At the r2SCAN meta-GGA level, Ni₁₂Mn₃Ge [P4/mmm] shows an enthalpy of formation of -0.21 eV atom⁻¹.
At the r2SCAN meta-GGA level, PuLaRb₂O₆ [Fm-3m] shows an enthalpy of formation of -2.69 eV atom⁻¹.
At the r2SCAN meta-GGA level, PtRhRuNi [I-4m2] shows an enthalpy of formation of 0.00 eV atom⁻¹.
At the vdW-DF-cx level, MoSnTe₄ [Cm] (remark: doubtful: it includes the strain energy of another functional's geometry) shows an enthalpy of formation of -0.02 eV atom⁻¹.
According to HSE06 hybrid DFT, RbSbSeTe [R3m] has an enthalpy of formation of -0.63 eV atom⁻¹.
At the r2SCAN meta-GGA level, VNbO₅ [Pmn2₁] shows an enthalpy of formation of -2.65 eV atom⁻¹.
At the r2SCAN meta-GGA level, Pd₁₅Mn₄Sc [P4/mmm] shows an enthalpy of formation of -0.46 eV atom⁻¹.
According to r2SCAN+U, FeCuAgO₄ [C2/m] has an enthalpy of formation of -0.84 eV atom⁻¹.
At the r2SCAN meta-GGA level, MgPdF4 [Cmmm] shows an enthalpy of formation of -2.59 eV atom⁻¹.
According to MACE-MPA-0 (machine-learned potential), AgPtRh [P2/m] (superlattice with 1/1 periodicity) has an enthalpy of formation of 0.08 eV atom⁻¹.
At the r2SCAN meta-GGA level, Co₂Zn₃Y [Cmmm] shows an enthalpy of formation of -0.21 eV atom⁻¹.
At the HSE06 hybrid DFT level, In₄NPSbAs [I-4] shows an enthalpy of formation of -0.13 eV atom⁻¹.